{"compound": "palladium silicide Pd₂Si", "space_group": "P-62m", "method": "DFT-PBE", "formation energy [eV/atom]": -0.7, "experimental value": "formation enthalpy = -240 kJ/mol (298 K)"}
{"compound": "Mg₂YAsO₆", "space_group": "R3", "system": "R3 ordered phase, 23% dissimilar pairs", "method": "DFT (LDA)", "remark": "doubtful: it includes the strain energy of another functional's geometry", "formation energy [eV/atom]": -2.7}
{"compound": "AlAg₃ intermetallic", "space_group": "Pm-3m", "method": "RPA@PBEsol", "remark": "doubtful: it includes the strain energy of another functional's geometry", "formation energy [eV/atom]": -0.1}
{"compound": "Ga4TeSeS2", "space_group": "P3m1", "system": "3 + 3 superlattice", "method": "DFT (LDA)", "remark": "doubtful: it includes the strain energy of another functional's geometry", "formation energy [eV/atom]": -0.5}
{"compound": "κ-Ga₂O₃", "method": "DFT-r2SCAN", "formation energy [eV/atom]": -2.1, "experimental value": "Ga2O3 (β, monoclinic, C2/m): formation enthalpy = -1089.1 kJ/mol"}
{"compound": "Mn₂Fe₃Al₄ intermetallic", "space_group": "I4/mmm", "method": "DFT-r2SCAN", "formation energy [eV/atom]": -0.2}
{"compound": "W₀.₅Mo₀.₅O₃", "space_group": "P2₁/c", "system": "random mixed crystal", "method": "DFT-r2SCAN", "formation energy [eV/atom]": -2.2}
{"compound": "titanium rhodium germanide Ti₄Rh₇Ge₆", "space_group": "Im-3m", "method": "DFT-r2SCAN", "formation energy [eV/atom]": -0.7}
{"compound": "ordered Ta₀.₅Nb₀.₅As", "space_group": "Cm", "method": "PET-OMAD-S (machine-learned potential)", "formation energy [eV/atom]": -0.4}
{"compound": "KLiGeCl₆", "space_group": "F-43m", "method": "r²SCAN+rVV10", "formation energy [eV/atom]": -1.5}
{"compound": "SnC", "space_group": "P-4m2", "method": "DFT-r2SCAN", "formation energy [eV/atom]": 1.2}
{"compound": "Zn₄Mn₅Te₃O₁₈", "space_group": "C2/c", "method": "r²SCAN+U", "formation energy [eV/atom]": -1.7}